First-principles data

Compound	Space group	Functional	Result
La3Ni2N3P2	I4/mmm, no. 139	r²SCAN+rVV10	cell volume (20 atoms) 306.9 Å³; volume per atom 15.35 Å³
NbIr2Al6	Fmmm, no. 69	PBEsol	cell volume V 526.9 Å³; number of formula units Z 4